## Lu2S3 in R-3
MACE-MPA-0 (machine-learned potential) results
conventional cell volume (hexagonal axes): 730.0 Å³
number of formula units Z: 6

## monoclinic Ga₇AlP₃As₅ in Pm, No. 6
PET-OMAD-S (machine-learned potential) results
conventional cell volume: 347.6 Å³
number of atoms in the cell: 16

## cubic Sb₃TeSe₃ in I4̄3m, No. 217
r²SCAN+rVV10 results
conventional cell volume (56 atoms): 1635 Å³
volume per atom: 29.19 Å³

## Rb2Pb(CO3)2 in R-3m
r2SCAN results
conventional cell volume (hexagonal axes): 532.0 Å³
number of formula units Z: 3
volume per atom: 16.12 Å³

## orthorhombic Rb₂CuBr₃Cl in Immm, No. 71
r²SCAN+U+rVV10 results
conventional cell volume (14 atoms): 421.3 Å³

## orthorhombic Cu₅Si₃ in Cmcm, No. 63
r2SCAN results
conventional cell volume (32 atoms): 407.0 Å³

## hexagonal ThNi₂H₂ in P6/mmm, No. 191
SevenNet-0 (machine-learned potential) results
conventional cell volume: 57.17 Å³
number of atoms in the cell: 5

## CuAu-ordered GaAlAs2 in P-4m2
PBEsol results
conventional cell volume (4 atoms): 91.27 Å³
volume per atom: 22.82 Å³

## orthorhombic NaS (sodium disulfide) in Cmce, No. 64
HSE06 results
remark: doubtful: it relaxed to a cell whose proportions differ from the given one's by over 8%
conventional cell volume (16 atoms): 376.6 Å³

## rock-salt YSb in Fm-3m
vdW-DF-C09 results
conventional cell volume (Z = 4): 229.9 Å³
volume per atom: 28.74 Å³

## tetragonal AgCd₂AlS₄ in I4̄2m, No. 121
PBEsol results
conventional cell volume: 362.2 Å³
number of formula units Z: 2

## hexagonal YHfZn₆ in P6̄m2, No. 187
r2SCAN results
conventional cell volume (Z = 1): 134.5 Å³

## rhombohedral CoNi₂ZnGe in R3m, No. 160
r2SCAN results
conventional cell volume (hexagonal axes): 349.5 Å³
number of formula units Z: 6

## tetragonal SrTiN₂ in P4/nmm, No. 129
r²SCAN+rVV10 results
conventional cell volume (Z = 2): 115.0 Å³

## Ga5NAs4 in I-4m2
r2SCAN results
conventional cell volume: 400.4 Å³
number of atoms in the cell: 20

## hcp Au in P63/mmc
r2SCAN results
conventional cell volume: 35.17 Å³
number of atoms in the cell: 2

## tetragonal NiCu₂Zn in P4/mmm, No. 123
r2SCAN results
conventional cell volume (4 atoms): 46.22 Å³

## monoclinic K₃RhCl₆ in P2₁/c, No. 14
r2SCAN results
conventional cell volume (20 atoms): 554.4 Å³
volume per atom: 27.72 Å³

## rock-salt hafnium nitride in Fm3̄m, No. 225
PBE results
conventional cell volume: 92.10 Å³
number of formula units Z: 4

## rhombohedral TiYSc₂O₆ in R32, No. 155
MACE-MPA-0 (machine-learned potential) results
conventional cell volume (hexagonal axes): 366.3 Å³
number of formula units Z: 3

## triclinic CaGe₂O₅
rigid-ion Morse (force field) results
remark: doubtful
conventional cell volume (Z = 2): 189.1 Å³

## monoclinic Sn₇C in Cm, No. 8
MACE-MPA-0 (machine-learned potential) results
conventional cell volume (16 atoms): 484.1 Å³

## trigonal SnTe₂ (tin ditelluride) in P3̄m1, No. 164
SG4 results
conventional cell volume (3 atoms): 88.94 Å³

## rhombohedral BaNb₂Ta₂O₁₁ in R3̄m, No. 166
PBE results
conventional cell volume (hexagonal axes): 824.1 Å³
number of formula units Z: 3

## cubic SrHg in Pm3̄m, No. 221
PBE results
conventional cell volume: 64.74 Å³
number of formula units Z: 1
volume per atom: 32.37 Å³

## Lu3YO6 in P21/m
r²SCAN+rVV10 results
conventional cell volume: 240.2 Å³
number of formula units Z: 2
volume per atom: 12.01 Å³

## Co3Cu in C2/m
EAM (force field) results
conventional cell volume: 90.37 Å³
number of atoms in the cell: 8

## tetragonal LaCr₂Ge₂C in P4/mmm, No. 123
MACE-MPA-0 (machine-learned potential) results
conventional cell volume (6 atoms): 92.78 Å³
volume per atom: 15.46 Å³

## tetragonal In₂Ga₃Sb₅ in I4̄m2, No. 119
r2SCAN results
conventional cell volume: 626.4 Å³
number of formula units Z: 2

## tetragonal ZrSe₂ (zirconium diselenide) in P4₂/nmc, No. 137
MACE-MPA-0 (machine-learned potential) results
conventional cell volume: 146.0 Å³
number of atoms in the cell: 6

## Rb2KAs7 in R3
HSEsol results
conventional cell volume (hexagonal axes): 1105 Å³
number of atoms in the cell: 30
volume per atom: 36.84 Å³

## InGaO3 in R32
PET-OMat-S (machine-learned potential) results
conventional cell volume (hexagonal axes, 30 atoms): 349.3 Å³